DFT results

Bi3SbSe4Te2 in Cm was studied in r2SCAN+D3(BJ), where its hole mass (harmonic mean over directions) equals 0.317 m_e, its highest zone-centre vibration of the computed cell equals 178.6 cm⁻¹ and its energy of mixing from Sb2Se2Te and Bi2Se2Te in the R3m structure equals 7.098 meV/atom.
GaBN2 in P3m1 (ε_biax = +1% in the (0001) plane) was studied in SCAN, where its hole mass (harmonic mean over directions) equals 0.648 m_e, its energy relative to the unstrained cell equals 2.596 meV/atom and its mean in-plane stress, positive in tension equals 4.989 GPa.
Within r2SCAN+D3(BJ), C6F4I2 in P21/c is found to have a hole mass (harmonic mean over directions) of 1.851 m_e.
Within GGA-PBEsol, Rb2SnH6 in P-3m1 is found to have a hole mass (harmonic mean over directions) of 0.773 m_e, a shear modulus (Hill average) of 12.55 GPa, a Young's modulus (Hill average) of 30.70 GPa, an elastic constant C11 of 41.85 GPa and an elastic constant C12 of 11.55 GPa.
AgAsO2 in P21/m was studied in HSE (remark: doubtful), where its hole mass (harmonic mean over directions) equals 2.051 m_e.
Within r2SCAN+D3(BJ), C2H3AuClN in P21/m (at 0.5 GPa) is found to have a hole mass (harmonic mean over directions) of 2.612 m_e.
ScGaCu2O4 in P-3m1 (1:1 superlattice) was studied in LDA+U (remark: doubtful), where its hole mass (harmonic mean over directions) equals 2.427 m_e.
Na2CdSiSeS3 in Cmc21 was studied in r²SCAN, where its hole mass (harmonic mean over directions) equals 1.223 m_e and its energy relative to the Cm order equals -1.138 meV/atom.
Within GGA-PBEsol, Al2Si2S5O in Cm (remark: doubtful) is found to have a hole mass (harmonic mean over directions) of 0.572 m_e.
Within LDA, AgAlGeS4 in P1 (remark: doubtful) is found to have a hole mass (harmonic mean over directions) of 0.948 m_e.
AuC2N3 in Cmcm was studied in rVV10 (remark: doubtful), where its hole mass (harmonic mean over directions) equals 0.908 m_e.
SrTe3 in P4/mbm was studied in r²SCAN (remark: doubtful: the cell's symmetry or starting geometry may have kept it from a lower structure), where its hole mass (harmonic mean over directions) equals 0.296 m_e.
Within GGA-PBEsol, LuSiO in R-3m (+1.12% shear strain between [11-20] and [1-100]) is found to have a hole mass (harmonic mean over directions) of 0.543 m_e, an energy relative to the unstrained cell of 0.413 meV/atom and a shear stress of 0.743 GPa.
C11H17NO3 in P1 (uniaxial [001] strain of -0.75%) was studied in rVV10 (remark: doubtful), where its hole mass (harmonic mean over directions) equals 4.401 m_e.
Within rVV10, As4Se5 in P21/m (remark: doubtful) is found to have a hole mass (harmonic mean over directions) of 0.798 m_e.
Ag2GaInO4 in P-3m1 was studied in TASK (remark: doubtful), where its hole mass (harmonic mean over directions) equals 1.246 m_e.